| crystal | symmetry | method | result |
|---|---|---|---|
| tetragonal Ti2RuBeP2 | P-4m2, No. 115 | r²SCAN+rVV10 | unit-cell volume 76.44 Å³; number of atoms in the cell 6 |
| BP | Fm-3m | SevenNet-l3i5 (machine-learned potential) | unit cell volume 85.26 Å³; number of atoms in the cell 8; volume per atom 10.66 Å³ |
| trigonal ZrV5CN5 | P3m1, No. 156 | DFT (LDA) | cell volume V (Z = 1) 106.3 Å³ |
| cuprite (Cu2O) | - | rigid-ion Morse (force field) | unit-cell volume (Z = 2) 77.87 Å³ |
| monoclinic Ca2HfPbO6 | P2_1/c, No. 14 | DFT-HSE06 | volume of the conventional unit cell 261.8 Å³; number of atoms in the cell 20; volume per atom 13.09 Å³ |
| orthorhombic CdSeO4 | Pmn2_1, No. 31 | MACE-MPA-0 (machine-learned potential) | volume of the unit cell (Z = 2) 171.4 Å³ |
| PbBiO2F | P4/nmm | optB86b-vdW | conventional cell volume 172.5 Å³; number of atoms in the cell 10; volume per atom 17.25 Å³ |
| monoclinic La3O4 | C2/m, No. 12 | DFT-r2SCAN | conventional cell volume 2524 Å³; number of atoms in the cell 140 |
| tetragonal MnCoFe3Ni3 | P-4m2, No. 115 | PET-OMat-S (machine-learned potential) | cell volume 89.50 Å³; number of formula units Z 1 |
| monoclinic Sr2Li2TiSe5 | C2/m, No. 12 | DFT-PBEsol | volume of the unit cell (Z = 2) 458.3 Å³ |
| rhombohedral Zn2Cd3Se3Te2 | R3m, No. 160 | DFT-r2SCAN | unit-cell volume (hexagonal axes) 861.9 Å³; number of atoms in the cell 30 |
| tetragonal CaCo2Si2 | I4/mmm, No. 139 | DFT-r2SCAN | cell volume V 147.8 Å³; number of formula units Z 2 |
| orthorhombic PdNiGe | Amm2, No. 38 | MACE-MPA-0 (machine-learned potential) | unit cell volume (18 atoms) 251.0 Å³; volume per atom 13.94 Å³ |
| Ti3SnN | Cmcm | DFT-HSE06 | unit-cell volume 294.9 Å³; number of formula units Z 4 |
| hexagonal HfSiC2 | P6_3mc, No. 186 | CHGNet 0.3.0 (machine-learned potential) | unit cell volume (8 atoms) 101.8 Å³ |
| monoclinic Cd2ZnTe3 | Cc, No. 9 | HSEsol | cell volume 763.0 Å³; number of formula units Z 4; volume per atom 31.79 Å³ |
| trigonal PtCu5Al4 | P3m1, No. 156 | DFT-PBEsol | unit cell volume 134.6 Å³; number of formula units Z 1; volume per atom 13.46 Å³ |
| monoclinic Co2FeSe4 | C2/m, No. 12 | r²SCAN+rVV10 | cell volume (14 atoms) 237.3 Å³ |
| cubic AgIn2 | Fm-3m, No. 225 | DFT-HSE06 | cell volume (Z = 4) 295.3 Å³ |
| Ti2ZrC | P63/mmc | OFR2 | cell volume V 123.1 Å³; number of formula units Z 2 |
| tetragonal BeGa2Se4 | I-4, No. 82 | DFT-r2SCAN | conventional cell volume (14 atoms) 313.6 Å³; volume per atom 22.40 Å³ |
| monoclinic Li2SnS3 | C2/c, No. 15 | DFT-r2SCAN | unit cell volume (Z = 8) 876.0 Å³ |
| orthorhombic Nb8InHgAl2C4 | Imm2, No. 44 | DFT-r2SCAN | volume of the unit cell 486.6 Å³; number of atoms in the cell 32 |
| orthorhombic YCu3Zn2 | Cmmm, No. 65 | DFT-HSE06 | unit cell volume (12 atoms) 190.7 Å³ |
| trigonal In2CF2 | P-3m1, No. 164 | DFT-HSE06 | cell volume V 65.80 Å³; number of formula units Z 1; volume per atom 13.16 Å³ |
| orthorhombic Ta2WSi3 | Cmcm, No. 63 | DFT-PBEsol | volume of the unit cell 382.5 Å³; number of atoms in the cell 24 |
| orthorhombic NaNbO3 | Amm2, No. 38 | DFT-r2SCAN | unit cell volume 128.0 Å³; number of atoms in the cell 10 |
| Ga3InO6 | Cm | RPBE | volume of the conventional unit cell 256.2 Å³; number of atoms in the cell 20; volume per atom 12.81 Å³ |
| rhombohedral Ga5N3P2 | R-3m, No. 166 | DFT-HSE06 | volume of the conventional unit cell (hexagonal axes) 360.3 Å³; number of formula units Z 3 |
| rhombohedral Cd3ZnTe3S | R3m, No. 160 | Stillinger-Weber (force field) | unit cell volume (hexagonal axes) 720.7 Å³; number of formula units Z 3; volume per atom 30.03 Å³ |
| hexagonal TbAg3(CN)6·3H2O | P6_3/mcm, No. 193 | r²SCAN+rVV10 | unit cell volume (Z = 2) 650.5 Å³ |
| wurtsalt ZnZrN2 | P3m1 | r²SCAN+D4 | cell volume (Z = 1) 48.72 Å³ |